DFT results

1. WTiO4 (space group P2/m, #10): HSE06 clamped-ion dielectric permittivity ε(∞) 10.3, refraction index 3.21, refractive index anisotropy (Δn) 0.322, normal-incidence reflectance below the band gap 0.276, optical polarizability 12.0 Å³ per formula unit
2. CoC6O2N6H8 (space group C2/m, #12): r²SCAN+rVV10 and HSE06 (remark: has imaginary modes) clamped-ion dielectric permittivity ε(∞) 2.63, lattice contribution to the static dielectric constant 1.29, refraction index 1.62, refractive index anisotropy (Δn) 0.331, normal-incidence reflectance below the band gap 0.056, optical polarizability 20.1 Å³ per formula unit
3. MnNaRb2F6 (space group I4/mmm, #139): HSE06 clamped-ion dielectric permittivity ε(∞) 2.15, refraction index 1.47, refractive index anisotropy (Δn) 0.033, normal-incidence reflectance below the band gap 0.036, optical polarizability 9.94 Å³ per formula unit
4. VAl4O7 (space group Cmcm, #63): r²SCAN+U and HSE06 clamped-ion dielectric permittivity ε(∞) 2.89, lattice contribution to the static dielectric constant 3.52, refraction index 1.70, refractive index anisotropy (Δn) 0.035, normal-incidence reflectance below the band gap 0.067, optical polarizability 12.7 Å³ per formula unit
5. Ba4SbAsO (space group Cmcm, #63): r²SCAN and r²SCAN+rVV10 (remark: has imaginary modes) clamped-ion dielectric permittivity ε(∞) 7.82, refraction index 2.80, refractive index anisotropy (Δn) 0.080, normal-incidence reflectance below the band gap 0.224, optical polarizability 39.8 Å³ per formula unit, maximum polar LO phonon wavenumber 278 1/cm
6. TiAl4O8 (space group C2/m, #12): r2SCAN clamped-ion dielectric permittivity ε(∞) 3.48, lattice contribution to the static dielectric constant 18.2, refraction index 1.87, refractive index anisotropy (Δn) 0.169, normal-incidence reflectance below the band gap 0.091, optical polarizability 14.3 Å³ per formula unit
7. Cd4OS3 (space group Pmn21, #31): r2SCAN clamped-ion dielectric permittivity ε(∞) 5.58, lattice contribution to the static dielectric constant 4.19, refraction index 2.36, refractive index anisotropy (Δn) 0.033, normal-incidence reflectance below the band gap 0.164, optical polarizability 26.2 Å³ per formula unit
8. BaAgAuS2 (space group Cmme): r2SCAN clamped-ion dielectric permittivity ε(∞) 7.24, lattice contribution to the static dielectric constant 14.9, refraction index 2.69, refractive index anisotropy (Δn) 0.169, normal-incidence reflectance below the band gap 0.210, optical polarizability 18.8 Å³ per formula unit